Computed values

HSE06 gives Ag2CSc2 in No. 166 (remark: doubtful: it includes the strain energy of another functional's geometry) an energy of formation of -0.4 eV/atom.

r²SCAN predicts that Ba2GdNpO6 in Fm-3m has an energy of formation of -3.4 eV/atom.

r²SCAN predicts that Nd4O9Ru2 in No. 81 has an energy of formation of -2.7 eV/atom.

HSE06 gives AlBaCaPt in No. 160 (remark: doubtful: it includes the strain energy of another functional's geometry) an energy of formation of -0.7 eV/atom.

HSE06 predicts that molybdenum(III) oxide (Mo2O3) in No. 167 has an energy of formation of -1.7 eV/atom.

SOGGA11 predicts that BeGeK2Te4 in No. 82 (remark: doubtful: it includes the strain energy of another functional's geometry) has an energy of formation of -0.5 eV/atom.

r2SCAN+rVV10 gives AlMgOP in No. 62 an energy of formation of -1.8 eV/atom.

r²SCAN predicts that Co2SiZr2 in No. 65 has an energy of formation of -0.4 eV/atom.

HSE06 gives Al2MnO5 in No. 9 an energy of formation of -2.6 eV/atom.

AM05 gives Ag3Pt in No. 221 (remark: doubtful: it includes the strain energy of another functional's geometry) an energy of formation of 0.0 eV/atom.

r2SCAN+rVV10 gives CCe2I2 in No. 166 an energy of formation of -1.1 eV/atom.

PBEsol gives Cl3CsGa in No. 221 (started as Pm-3m) an energy of formation of -1.5 eV/atom.

OFR2 predicts that RuNi4Si10 in R-3m has an energy of formation of -0.4 eV/atom.

r2SCAN+rVV10 gives Ba2SrInO in P4/mmm an energy of formation of -1.5 eV/atom.

r²SCAN predicts that MgPd2 in No. 62 has an energy of formation of -0.6 eV/atom.

r2SCAN+rVV10 gives ordered LaSe0.5S0.5 in No. 166 an energy of formation of -2.4 eV/atom.